Ti3NiN in I4/mcm by r2SCAN+rVV10 (remark: the magnetic order is undecided) -> net moment 0.26 μB per formula unit
lithium iodide in P6_3mc, no. 186 by r2SCAN+rVV10 -> total spin moment per formula unit 0.00 μB
Al1 Cr1 N2 Ti4 in P-6m2, no. 187 by WC (remark: another spin order may be lower) -> net moment 2.41 μB/formula unit
Cs1 Np3 O9 in P6/mmm, no. 191 by r2SCAN -> total magnetic moment per formula unit 0.00 μB